## Zr₅GaBi₂ (space group Cmcm)
r²SCAN+rVV10 results
mass density: 8.74 g/cm³
decomposition energy (negative if stable): 44 meV atom⁻¹
E_coh: 5.29 eV atom⁻¹
DOS(EF): 0.62 per eV per atom

## KNa₃Cu₂As₂ (space group Pm)
DFT (r2SCAN) results
main component Vzz of the EFG tensor at K: -1.57 ×10²¹ V/m²
(Vxx − Vyy)/Vzz at the K site: 0.04
magnitude of CQ(K): 2.29 MHz
highest NQR transition frequency for K: 1.15 MHz
main component Vzz of the EFG tensor at Cu: -8.57 ×10²¹ V/m²
(Vxx − Vyy)/Vzz at the Cu site: 0.22

## SrMnPuO₆ (space group P3̄1c)
hybrid DFT (HSE06) results
calculated direct band gap: 2.64 eV

## AgIn(SO4)2 (space group R-3)
DFT (r2SCAN) results
n(S 3p) per atom summed over filled states: 1.2
DOS-weighted average of E − E_VBM over occupied S 3p states: -6.50 eV
n(O 2p) per atom summed over filled states: 4.8
DOS-weighted average of E − E_VBM over occupied O 2p states: -3.28 eV

## Na2AgNpS4 (space group P2/m)
DFT (r2SCAN) results
formation energy per atom: -1.26 eV atom⁻¹

## La₄Co₂Sn₅ (space group C2/m)
DFT (r2SCAN) results
magnetization M: 0.00 μ_B/atom

## SnSb₂Te₄ (space group R3̄m)
vdW-DF-cx results
depth of the highest occupied state below the vacuum level in an isolated layer: 4.924 eV
net magnetic moment per unit area of a freestanding monolayer: 0 μB per nm²
calculated difference between the minimum direct gap and the fundamental band gap of the freestanding monolayer: 0.11 eV
calculated Eg(monolayer) − Eg(bulk): 0.61 eV

## ordered Na₀.₇₅Li₀.₂₅S (space group Amm2)
HSE06+BSE results
binding energy Eb of the lowest-energy direct exciton: 1.799 eV

## C₁₉H₁₁Br₂NO (space group P1̄)
r²SCAN+rVV10 results
n(N 2p) per atom summed over filled states: 3.3
DOS-weighted average of E − E_VBM over occupied N 2p states: -6.18 eV
n(Br 4p) per atom summed over filled states: 5.0
DOS-weighted average of E − E_VBM over occupied Br 4p states: -2.56 eV

## KLiMnO₂ (space group C2/m), ferromagnetic order
DFT (r2SCAN) results
electron band mass: 0.44 m_e

## Sr₂Nb₂O₇ (010)/RbNdO₂ (101̄4) interface
r²SCAN+rVV10 results
work of separation per unit area: 0.87 J m-2
shortest nearest-neighbour distance across the interface: 2.39 Å
interface dipole potential step ΔV: -0.10 eV

## ordered PbS₀.₈Se₀.₂ (space group R3m)
hybrid DFT (HSE06) results
calculated direct gap Eg,dir: 2.573 eV

## PdSe₂S₂ (space group P1̄)
DFT (r2SCAN) results
elastic stiffness constant C24: -5.7 GPa
elastic stiffness constant C25: 5.8 GPa
elastic stiffness constant C26: 6.1 GPa
elastic stiffness constant C34: -14.8 GPa
elastic stiffness constant C35: -5.1 GPa
elastic stiffness constant C36: -4.3 GPa

## EuGdAl3O7 (space group P21)
DFT (r2SCAN) results
n(Gd 4f) per atom summed over filled states: 7.1
DOS-weighted average of E − E_VBM over occupied Gd 4f states: -6.58 eV
n(Al 3p) per atom summed over filled states: 0.7
DOS-weighted average of E − E_VBM over occupied Al 3p states: -7.48 eV
n(O 2p) per atom summed over filled states: 5.1
DOS-weighted average of E − E_VBM over occupied O 2p states: -6.45 eV

## CdSnO₃ (space group Cmcm)
SevenNet-0 (machine-learned potential) results
lowest Γ-point phonon frequency excluding acoustic modes (imaginary reported as negative): 62.74 cm^-1

## PuBr₂ (space group P3̄m1)
r²SCAN+rVV10 results
magnitude of ms(Pu) with SOC: 5.05 μ_B
total spin magnetic moment with spin-orbit coupling: 5.86 μB per formula unit